First-principles data

Compound, Symmetry, Method, Result
Li2IrO4, P2/c, DFT (r2SCAN), unit cell volume (Z = 2) 149.5 Å³; volume per atom 10.68 Å³
ScCr2C2, Fddd, DFT (r2SCAN), volume of the conventional unit cell 445.2 Å³; number of formula units Z 8
ScVO4, Cmcm, DFT (r2SCAN), conventional cell volume 312.3 Å³; number of atoms in the cell 24; volume per atom 13.01 Å³
TaTe2, Pa-3, PET-OMat-S (machine-learned potential), unit cell volume 329.4 Å³; number of formula units Z 4